We ran r2SCAN on SrCu4Ga2 (space group I4/mcm) and found that its Re εr at 633 nm wavelength is -6.3 and its imaginary part of the dielectric constant at a wavelength of 633 nm is 8.4. When Mg8Pd2Zn (space group C2/m) is calculated with r2SCAN, the Re εr at 633 nm wavelength is -23 and the imaginary part of the dielectric constant at a wavelength of 633 nm is 16. We ran r2SCAN on SrZnAl (space group Cmce) and found that its Re εr at 633 nm wavelength is -9.4 and its imaginary part of the dielectric constant at a wavelength of 633 nm is 5.5. When Yb2InGe2 (space group P4/mbm) is calculated with r2SCAN, the Re εr at 633 nm wavelength is 2.1 and the imaginary part of the dielectric constant at a wavelength of 633 nm is 17. We ran r2SCAN on TaNbMn2 (space group Fm-3m) and found that its Re εr at 633 nm wavelength is 22 and its imaginary part of the dielectric constant at a wavelength of 633 nm is 40. We ran r2SCAN on Y2AuSi2 (space group P4/mbm) and found that its Re εr at 633 nm wavelength is 7.7 and its imaginary part of the dielectric constant at a wavelength of 633 nm is 17. We ran r2SCAN on Zr2Zn16In (space group R3m) and found that its Re εr at 633 nm wavelength is 7.6 and its imaginary part of the dielectric constant at a wavelength of 633 nm is 31. We ran r2SCAN on Pd7InSn2 (space group I4/mmm) and found that its Re εr at 633 nm wavelength is -9.1 and its imaginary part of the dielectric constant at a wavelength of 633 nm is 19. We ran r2SCAN on MgCoRhGa (space group F-43m) and found that its Re εr at 633 nm wavelength is -9.7 and its imaginary part of the dielectric constant at a wavelength of 633 nm is 21. We ran r2SCAN on BaSrAu3 (space group Cmcm) and found that its Re εr at 633 nm wavelength is -3.1 and its imaginary part of the dielectric constant at a wavelength of 633 nm is 11. When Ta5NbMo6 (space group Immm) is calculated with r2SCAN, the Re εr at 633 nm wavelength is -3.0 and the imaginary part of the dielectric constant at a wavelength of 633 nm is 17. When U2RuGa8 (space group P4/mmm) is calculated with r2SCAN, the Re εr at 633 nm wavelength is 1.9 and the imaginary part of the dielectric constant at a wavelength of 633 nm is 23. We ran r2SCAN on Rb4CoH6 (space group Im-3m) and found that its Re εr at 633 nm wavelength is 1.6 and its imaginary part of the dielectric constant at a wavelength of 633 nm is 0.63. We ran r2SCAN on CuAuZnAl (space group F-43m) and found that its Re εr at 633 nm wavelength is -7.1 and its imaginary part of the dielectric constant at a wavelength of 633 nm is 27. When Sc2ZrNi3 (space group Cmmm) is calculated with r2SCAN, the Re εr at 633 nm wavelength is 1.4 and the imaginary part of the dielectric constant at a wavelength of 633 nm is 9.7. We ran r2SCAN on NbFeRh2 (space group P4/mmm) and found that its Re εr at 633 nm wavelength is 16 and its imaginary part of the dielectric constant at a wavelength of 633 nm is 49.